We ran r2SCAN on SrY2F8 (C2/m) and found that its rate of change of the band gap with pressure is 26.6 meV/GPa, its calculated slope of E$_g$ versus the natural logarithm of volume is -2.36 eV, its calculated volume deformation potential of the minimum direct band gap is -1.84 eV and its B is 89.0 GPa.
When Sc$_3$Pd$_5$ (Cmcm) is calculated with r2SCAN, the mean atomic volume is 16.9 Å³ per atom.